r²SCAN with HSE06 band edges run on Ba2GaNbO6 (Fm-3m), interstitial H, in the growth that favours it most finished: E_form at the VBM (q = +1) = -1.37 eV, E_form at the VBM (q = 0) = 2.55 eV, E_form at the VBM (q = -1) = 7.09 eV
r²SCAN run on Rh₅CoY₆ (Cmmm, #65) finished: PDOS(EF) of yttrium 4d orbitals per eV per atom of Y = 0.24, PDOS(EF) of cobalt 3d orbitals per eV per atom of Co = 0.12, PDOS(EF) of rhodium 4d orbitals per eV per atom of Rh = 0.30
r²SCAN run on GaRhTi₂ (P4/mmm, #123) (remark: metallic, and in good metals electrons carry most of the heat) finished: K/G = 3.80, longitudinal sound velocity = 5.31 km/s, transverse elastic wave velocity vt = 2.34 km/s, average sound velocity = 2.65 km/s, Debye temp. = 319 K, minimum lattice thermal conductivity κ_min = 0.91 W/mK
HSE06 run on CdSbSe₂I (100) surface (C2/m, #12), 13.5 Å thin film finished: surface formation energy = 0.14 J m⁻²
r²SCAN run on OsSb₂ (osmium diantimonide) (Pnnm, #58), 121Sb Mössbauer spectrum finished: Sb IS vs. InSb = 0.45 mm/s, Sb quadrupole coupling constant = 10.15 mm/s, Vzz(Sb) = -23.2 ×10²¹ V/m², asymmetry parameter of the electric field gradient at Sb = 0.65
r²SCAN+U run on Ni₃(AsO₄)₂ (nickel(II) arsenate) (Cmce, #64) finished: phonon mean free path at 50% cumulative lattice thermal conductivity at 300 K (BTE, r2SCAN+U) = 80.0 nm, four-phonon contribution to the total scattering rate of heat-carrying phonons at 300 K (BTE, r2SCAN+U) = 2.9 %
r²SCAN run on Ni₅Sr₂B₄ (C2/m, #12) finished: stiffness coefficient c11 = 250 GPa, stiffness coefficient c12 = 81.5 GPa, stiffness coefficient c13 = 79.1 GPa, stiffness coefficient c22 = 213 GPa, stiffness coefficient c23 = 72.1 GPa, stiffness coefficient c33 = 214 GPa
r²SCAN+U+rVV10 run on HgMn5Cl12 (C2/m) finished: mean Bader basin volume V_Bader of Hg = 19.3 Å3, mean Bader basin volume V_Bader of Mn = 11.3 Å3, mean Bader basin volume V_Bader of Cl = 28.5 Å3
r²SCAN run on K3Tl2Sn4 (Immm) finished: net spin moment = 0.00 μB per atom
r²SCAN run on W-Si-Zr-Ti metallic glass (17 at.% Si, 13 at.% Zr and 9 at.% Ti, balance W) (remark: a learned potential made the glass) finished: gravimetric density = 13.284 g/cm3, energy of formation = 0.069 eV per atom
r²SCAN run on SnPt₆Fe (P4/mmm, #123) finished: mean Bader charge on iron atoms = 1.08 e, mean Bader charge on platinum atoms = -0.38 e, mean Bader charge on tin atoms = 1.22 e
optPBE-vdW run on monoclinic Al4Mo (Cm), bismuth substitutional on aluminum (site 1 of 7), 2.08% Bi finished: DOS near EF (about ±0.4 eV) = 0.299 states/eV per atom